Calculated properties

LDA run on B2NP in P-6m2, No. 187 finished: cell volume (4 atoms) = 47.33 Å³
LDA run on IrAu in Pm-3m, No. 221 finished: cell volume (2 atoms) = 30.65 Å³, volume per atom = 15.33 Å³
LDA run on PtS2 (platinum disulfide) in P-3m1, No. 164 finished: cell volume = 49.12 Å³, number of formula units Z = 1, volume per atom = 16.37 Å³
HSE06+D3(BJ) run on Zr2Sn2PtS10 in P-3m1 finished: cell volume = 309.9 Å³, number of atoms in the cell = 15
HSEsol run on Fe24TeS47 in Pm finished: cell volume = 951.8 Å³, number of atoms in the cell = 72, volume per atom = 13.22 Å³
HSE06 run on Hg2SnGeP4 in I-4, No. 82 finished: cell volume = 381.3 Å³, number of formula units Z = 2, volume per atom = 23.83 Å³
r²SCAN run on NaPdAuO4 in Imma, No. 74 finished: cell volume (28 atoms) = 371.6 Å³
GGA-PBEsol run on V3AuCu in I4mm, No. 107 finished: cell volume = 134.0 Å³, number of formula units Z = 2